C8H24Cl4N2Pb (space group Cmc21) was studied in r²SCAN+rVV10, where its energy above the convex hull equals 46 meV per atom, its cohesive energy E_c equals 3.89 eV/atom, its density equals 1.98 g/cc and its formation energy with SOC equals -0.408 eV/atom.
Within r²SCAN+U, Cu₃Mn(PO₄)₄ (space group Pm) is found to have an energy above the convex hull of 112 meV per atom and a density of 4.04 g/cc.